DFT results

a learned potential, harmonic, on a structure that the potential relaxed and DFT didn't gives CaAl2Si2O8 (P321) (element: Ca) a ratio of the lowest phonon gap's upper edge to its lower (1 if there is no gap) by a learned potential of 1.05, a zero-point energy by a learned potential of 94.4 meV per atom, a vibrational entropy at 298 K by a learned potential of 188 J/(mol K), a mean frequency of Ca's vibrations by a learned potential of 191 cm⁻¹ and a root-mean-square displacement of Ca along one axis at 298 K by a learned potential of 0.086 Å. Experimentally, CaAl2Si2O8 (anorthite, P-1) has a standard entropy of 48.45 cal/(mol K) (298 K).